First-principles data

At the r2SCAN level, ordered Mo0.5W0.5Ga2SbO8 in #71 shows a ρ_calc of 6.793 g/cm3, a length of lattice vector a of 6.412 Å, a b lattice parameter of 6.549 Å and a c-axis lattice parameter of 12.32 Å.
According to r2SCAN+rVV10, melt-quenched amorphous Ta0.53Nb0.47O2.5 (remark: a learned potential made the glass; the cells have voids; this method failed its lab check; its conductivities tend to be low) has a kAF (T = 100 K) of 0.332 W m⁻¹ K⁻¹, a kAF (T = 150 K) of 0.444 W m⁻¹ K⁻¹, a kAF (T = 200 K) of 0.523 W m⁻¹ K⁻¹, a kAF (T = 250 K) of 0.580 W m⁻¹ K⁻¹, a kAF (T = 400 K) of 0.678 W m⁻¹ K⁻¹ and a kAF (T = 500 K) of 0.711 W m⁻¹ K⁻¹.
At the r2SCAN level, La5MgSn3 in #193 shows an intraband plasma frequency of 2.04 eV, an rms Fermi velocity ⟨v_F²⟩^(1/2) of 3.05 ×10⁵ m/s, a product of resistivity and mean free path of 40.3 ×10⁻¹⁶ Ω m², a ħω_p,min of 1.46 eV, a maximum plasma energy ħω_p of 2.86 eV and a figure of merit ρλ along the optimal transport axis of 23.3 ×10⁻¹⁶ Ω m².
According to r2SCAN, AuCrS4 in #10 (600 K) has an ω at 50% κph accumulation (100 nm grains) of 87 cm⁻¹ and an ω at 90% κph accumulation (100 nm grains) of 167 cm⁻¹.
According to r2SCAN+rVV10, a W (110)/LaOBr (001) (matlockite structure) stack (remark: this method failed a lab check: a work of adhesion's change between two substrates) has a W_sep of 0.49 J m⁻², an interfacial work of adhesion (bounded above by 2γ of the metal) of 0.49 J m⁻² and an equilibrium contact angle of 151 °.
According to PBEsol, Ca2ZnGa3Al4 in #115 has an enthalpy of formation of -0.33 eV per atom.
At the PBEsol+SOC level, ZrPd2Pt5 in #139 shows a ħω_max of 27 meV.
At the r2SCAN level, WPt8Zn2 in #12 shows a DOS(EF) of 0.64 per eV per atom.
According to r2SCAN with HSE06 band edges, a Va_S center in spinel MgSc2S4 (optimal growth conditions for forming the defect) (remark: further charges may be stable) has a formation energy E_f of the defect with charge +2 for a Fermi level at the top of the valence band of -2.12 eV, a formation energy E_f of the defect with charge +1 for a Fermi level at the top of the valence band of 0.20 eV and a formation energy E_f of the defect with charge 0 for a Fermi level at the top of the valence band of 2.47 eV.
According to r2SCAN, Pd6GaAl2 in P42/mnm has a Pd 4d partial density of states at the Fermi level per eV per Pd atom of 0.23, a Ga 4s partial density of states at the Fermi level per eV per Ga atom of 0.061, a Ga 4p partial density of states at the Fermi level per eV per Ga atom of 0.32 and an Al 3p partial density of states at the Fermi level per eV per Al atom of 0.33.
At the HSE06+SOC level, hole carriers in cubic perovskite KCaCl3 shows a S at carrier concentration 1e+18 cm⁻³ and T = 900 K of 833 μV/K, a S at carrier concentration 1e+19 cm⁻³ and T = 900 K of 635 μV/K, a S at carrier concentration 1e+20 cm⁻³ and T = 900 K of 436 μV/K and a S at carrier concentration 1e+21 cm⁻³ and T = 900 K of 239 μV/K.
At the r2SCAN+rVV10 level, CuTeBr in #14 shows an energy above hull (E_hull) of 8 meV per atom, an energy of cohesion of 2.98 eV per atom, a ρ_calc of 5.61 g/cm3 and a formation enthalpy with spin-orbit coupling of -0.269 eV per atom.
According to HSEsol, Sr3Au2Sn3Pb in #1 (Cm-ordered, unlike-pair fraction 33%) has a mean density of states in a window of roughly ±0.4 eV centred on EF of 0.337 states/eV per atom.
At the r2SCAN level, CoNi2As4 in #12 shows a mean Bader effective charge QB of Co of 0.13 e, a mean Bader effective charge QB of Ni of 0.10 e and a mean Bader effective charge QB of As of -0.08 e.
According to r2SCAN+rVV10, SrCaCuAl in #160 has a real permittivity ε′ at 633 nm of -10 and an imaginary dielectric function ε2(633 nm) of 7.1.
According to HSE06+SOC, hole carriers in CaAl2TiO6 in #15 (remark: The holes are so heavy that they may hop rather than move in bands, which the calculation assumes) has a maximum power factor per unit relaxation time (PF/τ) at 300 K of 6.4 ×10¹⁰ W/(m K² s), a maximum power factor per unit relaxation time (PF/τ) at 600 K of 7.3 ×10¹⁰ W/(m K² s) and a maximum power factor per unit relaxation time (PF/τ) at 900 K of 8.3 ×10¹⁰ W/(m K² s).
At the r2SCAN level, Sr2AgAu in Pmc21 shows an elastic constant C11 of 60.2 GPa, an elastic constant C12 of 29.9 GPa, an elastic constant C13 of 30.7 GPa, an elastic constant C22 of 54.8 GPa, an elastic constant C23 of 23.5 GPa and an elastic constant C33 of 51.4 GPa.
According to r2SCAN, MgAg5Ga6 in C2/m has an interband contribution to ε2 at 3 eV of 10 and an interband contribution to ε2 at 5 eV of 3.8.
At the PBEsol level, AgIn2Sn in P4mm shows a mean density of states in a window of roughly ±0.2 eV centred on EF of 0.391 states/eV per atom, a Hill-averaged shear modulus GH of 11.28 GPa, a polycrystalline Young's modulus (Hill) of 31.68 GPa, an elastic tensor component C11 of 68.89 GPa, an elastic tensor component C12 of 52.23 GPa and an elastic tensor component C13 of 46.74 GPa.
At the r2SCAN level, PdAg2Ga8 in C2/m shows an intensity reflection coefficient at 450 nm of 75 %, an intensity reflection coefficient at 550 nm of 76 %, an intensity reflection coefficient at 633 nm of 76 % and an intensity reflection coefficient at 650 nm of 76 %.
At the LDA level, a (110)-oriented film of SrTl (around 8 angstroms thick, outermost strontium swapped out for barium) (remark: doubtful) shows a mean density of states in a window of roughly ±0.2 eV centred on EF of 0.555 states/eV per atom.
According to r2SCAN, Mo3Se4 in R-3 (at 600 K) has a median mean free path of heat-carrying phonons of 27 nm, a median phonon group velocity (heat-carrying modes) of 2.3 km s⁻¹ and a median relaxation time of heat-carrying phonons of 12 ps.
At the r2SCAN+rVV10 with HSE06 band edges level, CdAs2 in #98 shows a p-type limit of EF − EV of 0.12 eV and an n-type doping limit below the CBM of -0.42 eV.
According to PBEsol, BaPt2Cu3 in #191 (remark: without LO-TO splitting) has a highest optical phonon frequency at Γ of 231 cm⁻¹.